Calculated properties

DFT-r2SCAN gives BaTaN2 (space group #64) an electron effective mass mn* (density of states) of 1.7 m_0, an electron effective density of states (Nc) at room temperature of 5.3e+19 cm⁻³, an energy difference between the first and second conduction bands of 0.71 eV, a hole effective mass of 0.59 m_0, a density of states effective mass of holes of 1.1 m_0 and a 300 K effective density of valence-band states NV of 3e+19 cm⁻³. r²SCAN+rVV10 predicts that C6H3Li2N3O7 (space group P21) has an electron effective mass mn* (density of states) of 5.5 m_0, an electron effective density of states (Nc) at room temperature of 3.3e+20 cm⁻³, an energy difference between the first and second conduction bands of 0.00 eV, a hole effective mass of 8.8 m_0, a density of states effective mass of holes of 9.6 m_0 and a 300 K effective density of valence-band states NV of 7.5e+20 cm⁻³.